Rh2Al3 (P-3m1) | PBEsol | unit cell volume (5 atoms) 75.94 Å³
Ta2Ni4Al3Ge3 (I4/mmm) | PBEsol | cell volume (24 atoms) 319.2 Å³ | volume per atom 13.30 Å³
TiO2(B) | PET-MAD-S 1.6+D3(BJ) (machine-learned potential) | volume of the unit cell (24 atoms) 282.8 Å³
NaLaCo6O8 (Pm-3) | PBE+U | unit cell volume (16 atoms) 188.0 Å³
ZrCo4Ge6 (I-42m) | PET-OMat-S (machine-learned potential) | conventional cell volume 331.1 Å³ | number of atoms in the cell 22 | volume per atom 15.05 Å³
SrIrIn4 (Pmma) | PBEsol | cell volume 283.5 Å³ | number of atoms in the cell 12
wurtzite GaN | r2SCAN+rVV10 | conventional cell volume (Z = 2) 45.20 Å³ | volume per atom 11.30 Å³
MnNi4Ga3 (R-3m) | r2SCAN | unit cell volume (hexagonal axes) 287.5 Å³ | number of formula units Z 3
α-GaAsO4 (P3121) | HSE06 | conventional cell volume (18 atoms) 257.6 Å³
WMoSSe3 (P3m1) | PBE+D3(BJ) | volume of the conventional unit cell (6 atoms) 114.8 Å³
HgCdC2O6 (R-3) | PBE | conventional cell volume (hexagonal axes) 375.5 Å³ | number of atoms in the cell 30
Ti2CoSi (F-43m) | PBE | volume of the unit cell 218.2 Å³ | number of atoms in the cell 16
VGaGe (Fdd2) | r2SCAN | unit cell volume 353.3 Å³ | number of formula units Z 8 | volume per atom 14.72 Å³
Pt3Tl2 (P6_3/mmc) | r2SCAN | unit cell volume (20 atoms) 392.8 Å³
CaAgSb (P-62m) | r2SCAN | conventional cell volume (Z = 3) 223.2 Å³ | volume per atom 24.80 Å³
Ho2AlGe2 (Immm) | r2SCAN | volume of the conventional unit cell 208.5 Å³ | number of atoms in the cell 10